First-principles data

* Ag1 Ba2 P1 [Fm-3m, No. 225]: hybrid DFT (HSE06) magnetic moment per formula unit 0.00 μB